Simulation summary

[DFT (LDA)] GaZnAgS3 in Cm, ε_biax = +2% in the (001) plane, all other strains zero (remark: doubtful): directionally averaged hole effective mass (harmonic mean) = 1.173 m0
[DFT (LDA)] Y2MgGeN4 in I-42m: directionally averaged hole effective mass (harmonic mean) = 1.573 m0
[r²SCAN+rVV10+SOC] TlMgI3 in P21/m: directionally averaged hole effective mass (harmonic mean) = 0.560 m0
[DFT-PBEsol] AgPN2 in I-42d: directionally averaged hole effective mass (harmonic mean) = 1.291 m0, Hill-averaged shear modulus GH = 83.04 GPa, Young's modulus E in the Hill approximation = 218.7 GPa, C11 = 298.4 GPa, C12 = 130.0 GPa
[DFT (r2SCAN)] ZnScPO in R-3m: directionally averaged hole effective mass (harmonic mean) = 0.332 m0
[r²SCAN+rVV10] ScGeSbS4 in R3m: directionally averaged hole effective mass (harmonic mean) = 0.651 m0
[WC] RbLi2Bi in Pmmn (remark: doubtful: the gap is so narrow that the bands may be inverted): directionally averaged hole effective mass (harmonic mean) = 0.121 m0
[DFT (r2SCAN)] Be5Hg3S7Se in P3m1: directionally averaged hole effective mass (harmonic mean) = 0.635 m0
[optB86b-vdW] AuSeCl in P-1 (remark: doubtful): directionally averaged hole effective mass (harmonic mean) = 1.565 m0
[rVV10] carbon dioxide (CO2) in Pbcn (remark: doubtful): directionally averaged hole effective mass (harmonic mean) = 3.030 m0
[DFT-PBEsol] wolframite indium orthotantalate in P2/c, ε_biax = +2% in the (010) plane, all other strains zero (remark: doubtful): directionally averaged hole effective mass (harmonic mean) = 2.078 m0
[DFT (r2SCAN)] CdAgTlS2 in P2/c, same cell size and shape as KAgCdS2: directionally averaged hole effective mass (harmonic mean) = 0.948 m0